Calculated properties

Compound  Space group  System  Functional  Result
SbAs  P213  temperature: 300  self-consistent phonons (a learned potential corrected by r2SCAN, on DFT's structure as the potential relaxed it when warm)  SCPH lowest static phonon frequency of the superlattice at 300 K with an interatomic potential corrected to the r2SCAN level 19 1/cm; static frequency of the softest cell-doubling mode at 300 K (SCPH, r2SCAN-corrected potential) 26 1/cm; static ω(Γ) of the lowest optical branch at T = 300 K (SCPH, ML potential corrected to r2SCAN) 38 1/cm; anharmonicity measure σ including zero-point motion at 300 K from SCPH with an r2SCAN-corrected potential 0.20; vibrational free energy F_vib at T = 300 K (SCPH, r²SCAN-corrected ML potential) -48.3 meV/atom; S_vib (300 K, SCPH, r2SCAN-corrected MLIP) 83.0 J/(mol K)
monoclinic SiSeS  C2/m  temperature: 300  self-consistent phonons (a learned potential corrected by r2SCAN+rVV10, on DFT's structure as the potential relaxed it when warm)  SCPH lowest static phonon frequency of the superlattice at 300 K with an interatomic potential corrected to the r2SCAN level 8 1/cm; static frequency of the softest cell-doubling mode at 300 K (SCPH, r2SCAN-corrected potential) 8 1/cm; static ω(Γ) of the lowest optical branch at T = 300 K (SCPH, ML potential corrected to r2SCAN) 54 1/cm; anharmonicity measure σ at 300 K from SCPH with an r2SCAN+rVV10-corrected potential 0.216; vibrational free energy F_vib at T = 300 K (SCPH, r²SCAN-corrected ML potential) -0.9 meV/atom; S_vib (300 K, SCPH, r2SCAN-corrected MLIP) 89.1 J/(mol K)